First-principles data

A (110) slab of magnesium metaphosphate (MgP2O6) [C2/c] (O-terminated, with MgO beneath, from the bulk band edges) was studied in DFT-r2SCAN, where its conduction band minimum below the vacuum level equals 1.16 eV.

Ba3PaO6 [R-3] was studied in DFT-r2SCAN, where its g(EF) equals 0.44 per eV per atom.

Within DFT-PBEsol, W2SiGe [Pmmm] is found to have a νH of 0.349, a longitudinal wave velocity of the polycrystalline aggregate of 4.939 km/s, an aggregate shear-wave velocity VS of 2.381 km/s and an elastic Debye temperature θD of 324.4 K.

Within DFT-r2SCAN, the Ti5Ga4 (10-10) surface [P6_3/mcm] (TiGa2-terminated, with Ti beneath) is found to have a vacuum work function of 4.65 eV.